Calculated properties

Q: What does PET-OMat-S (machine-learned potential) give for InGa₄Al₃P₈ in R3m?
A: The volume of the conventional unit cell (hexagonal axes) is 1033 Å³ and the number of atoms in the cell is 48.